First-principles data

With r²SCAN, we obtain for Hf3Ag5 (P4/mmm) a volume of 19.0 Å3/atom.